crystal, symmetry, case, theory, Seebeck coefficient at 600 K (doping 1e+18 per cm³) [μV/K], Seebeck coefficient at 600 K (doping 1e+19 per cm³) [μV/K], Seebeck coefficient at 600 K (doping 1e+20 per cm³) [μV/K], Seebeck coefficient at 600 K (doping 1e+21 per cm³) [μV/K]
PtSi3P2, P1, electrons, HSE06 + spin-orbit coupling, -470, -277, -130, -76